DFT results

At the DFT (r2SCAN) level, TaV3C2As2 (space group P3m1) shows a mean Bader charge (Ta) of 1.60 e, a mean Bader charge (V) of 1.35 e, a mean Bader charge (C) of -1.83 e and a mean Bader charge (As) of -1.00 e. At the r2SCAN+rVV10 level, glassy Ag0.11As0.31S0.58 (remark: a learned potential made the glass) shows a harmonic heat capacity (100 K) of 0.272 J/(g K), a harmonic heat capacity (150 K) of 0.344 J/(g K), a harmonic heat capacity (200 K) of 0.385 J/(g K), a harmonic heat capacity (250 K) of 0.409 J/(g K), a harmonic heat capacity (300 K) of 0.424 J/(g K) and a harmonic heat capacity (400 K) of 0.441 J/(g K).